Q: What does GGA-PBEsol give for LaO₂ (space group Amm2, No. 38)?
A: The volume of the conventional unit cell (Z = 4) is 180.8 Å³.

Q: What does PET-OMAD-S (machine-learned potential) give for niobium monophosphide (space group P6₃/mmc, No. 194) (remark: doubtful: it relaxed to a cell whose proportions differ from the given one's by over 8%)?
A: The volume of the conventional unit cell (8 atoms) is 127.9 Å³.

Task: estimate the r²SCAN result for Ge₃SnO₈ (space group P2/m, No. 10).
Answer: volume of the conventional unit cell 120.2 Å³, number of formula units Z 1 and volume per atom 10.02 Å³

Q: What does r2SCAN+SOC give for B27-titanium monoboride?
A: The volume of the conventional unit cell is 84.74 Å³ and the number of atoms in the cell is 8.

Task: estimate the r²SCAN result for YAuAl₃ (space group I4mm, No. 107).
Answer: volume of the conventional unit cell 194.3 Å³ and number of formula units Z 2

Q: What does DFT-LDA give for PdAl₂ (space group Fm3̄m, No. 225)?
A: The volume of the conventional unit cell (Z = 4) is 199.1 Å³.

Task: estimate the r²SCAN result for β-NaVO3 (space group Pnma).
Answer: volume of the conventional unit cell 272.6 Å³, number of formula units Z 4 and volume per atom 13.63 Å³

Task: estimate the HSE result for dicalcium lead tetraoxide (space group Fmmm, No. 69).
Answer: volume of the conventional unit cell 421.2 Å³, number of atoms in the cell 28 and volume per atom 15.04 Å³

Task: estimate the r²SCAN result for LaFeSi (space group P4/nmm, No. 129).
Answer: volume of the conventional unit cell 120.6 Å³ and number of atoms in the cell 6

Q: What does PET-MAD-S 1.6 (machine-learned potential) give for Cd4ZnS4Se (space group R3m)?
A: The volume of the conventional unit cell (hexagonal axes) is 744.9 Å³, the number of atoms in the cell is 30 and the volume per atom is 24.83 Å³.

Q: What does rVV10 give for Ga₂Al₂Te₅Se (space group Cm, No. 8)?
A: The volume of the conventional unit cell is 584.3 Å³, the number of formula units Z is 2 and the volume per atom is 29.21 Å³.

Q: What does r2SCAN+rVV10 give for K₂InBi (space group Pbcm, No. 57)?
A: The volume of the conventional unit cell is 577.8 Å³ and the number of atoms in the cell is 16.

Q: What does GGA-PBEsol give for zinc monoselenide (space group P6₃/mmc, No. 194)?
A: The volume of the conventional unit cell is 73.97 Å³ and the number of formula units Z is 2.

Q: What does r²SCAN give for YV₆Sn₂Ge₄ (space group P6/mmm, No. 191)?
A: The volume of the conventional unit cell is 214.1 Å³ and the number of atoms in the cell is 13.

Q: What does rev-vdW-DF2 give for Ta₂AlC MAX phase (space group P6₃/mmc, No. 194)?
A: The volume of the conventional unit cell (Z = 2) is 114.4 Å³ and the volume per atom is 14.30 Å³.

Task: estimate the r2SCAN+rVV10 result for Cs₃RbBr₄ (space group Im3̄m, No. 229).
Answer: volume of the conventional unit cell 602.4 Å³, number of formula units Z 2 and volume per atom 37.65 Å³

Task: estimate the r2SCAN+rVV10 result for Zr₂NCl₂ (space group R3̄m, No. 166).
Answer: volume of the conventional unit cell (hexagonal axes, 15 atoms) 268.1 Å³

Task: estimate the MACE-MPA-0+D3(BJ) (machine-learned potential) result for GaAlP₂ (space group Cm, No. 8).
Answer: volume of the conventional unit cell 162.8 Å³, number of formula units Z 2 and volume per atom 20.35 Å³

Q: What does DFT-LDA give for Mg₅Ga (space group R32, No. 155)?
A: The volume of the conventional unit cell (hexagonal axes, 18 atoms) is 363.7 Å³ and the volume per atom is 20.21 Å³.

Q: What does r²SCAN give for Y₆CoRh₂ (space group P2₁/c, No. 14)?
A: The volume of the conventional unit cell is 457.0 Å³ and the number of atoms in the cell is 18.

Q: What does r²SCAN give for TiSbTe (space group Immm, No. 71)?
A: The volume of the conventional unit cell (Z = 4) is 279.8 Å³ and the volume per atom is 23.32 Å³.

Q: What does GGA-PBEsol give for BaCaTi₂O₆ (space group Fm3̄m, No. 225)?
A: The volume of the conventional unit cell (40 atoms) is 479.2 Å³.

Task: estimate the r2SCAN-L result for common salt.
Answer: volume of the conventional unit cell (8 atoms) 172.8 Å³

Q: What does PBEsol+D3(BJ) give for AgBi₃O₆ (space group P2/m, No. 10)?
A: The volume of the conventional unit cell (Z = 1) is 144.9 Å³ and the volume per atom is 14.49 Å³.